Simulation summary

| Compound | Symmetry | Functional | Remark | Net magnetic moment per formula unit [μB] |
|---|---|---|---|---|
| Bi2NTi2 | P-3m1, trigonal | r²SCAN | - | 0.00 |
| Lu6Sc5AlO18 | Cm | r2SCAN0 | - | 0.00 |
| C2CoPr | Cc, monoclinic | HSE06 | other calculations of this phase find no net moment | 2.0 |
| Pt2CdZn | Pmmm | r²SCAN | - | 0.00 |
| half-Heusler MnPtSn | F-43m, cubic | BLYP | - | 3.7 |
| AlFN2O6 | Pmn21, orthorhombic | r2SCAN+rVV10 | - | 0.00 |
| RhSr5 | Pnma, orthorhombic | r²SCAN | - | 0.23 |
| Ba5Nb2O10 | Cmc21, orthorhombic | r²SCAN | - | 0.00 |
| MoFeBe | Imma | r²SCAN | - | 2.16 |
| Ru4Si3Zn | P4/mmm, tetragonal | r²SCAN | - | 0.00 |
| BaS3 | P-421m | r²SCAN | - | 0.00 |
| NiSbO2 | C2221 | PBEsol | other calculations of this phase find no net moment | 1.05 |
| FeNbO4 | I41md, tetragonal | r2SCAN+U | - | 0.00 |
| Gd2Mg2NO11Si3Y | I-4, tetragonal | r²SCAN | the magnetic order is undecided | 0.00 |
| Ca6SnO8 | Fm-3m | HSE06 | - | 0.00 |
| Bi2CaO6 | P-31m, trigonal | HSE06 | - | 0.00 |